Crystal, Symmetry, System, Functional, Result
CaLa3Sn2, Ibam, -, r2SCAN meta-GGA, C44 23.8 GPa; C55 18.7 GPa; C66 22.7 GPa
Sc₂Nb₅Ga₃Al₂₀, "Cmmm, no. 65", (010) surface plane, RPBE, RPBE ΔE_ads(*H) -0.21 eV; RPBE ΔE_ads(*N) -0.74 eV; RPBE adsorption energy of H relative to that of N 0.52 eV